Computed values

Cu2CdGeS2Se2 (Fmm2, No. 42); LAK (remark: doubtful: it includes the strain energy of another functional's geometry); formation energy -0.52 eV/atom
Co3B7O13Br (F222, No. 22); HSE06; calculated least direct gap 4.86 eV
bismuth orthoborate (P21/c, No. 14), N incorporated on the O sublattice, 4e site at (0.26, 0.02, 0.36), most favorable growth conditions for the defect; r2SCAN with HSE06 band edges; formation energy with Fermi level in mid gap 2.31 eV
vertical PtSeS/SnS heterostructure of monolayers; r2SCAN+rVV10; binding energy 20.96 meV/Å²; spacing 3.13 Å; interface dipole 0.543 eV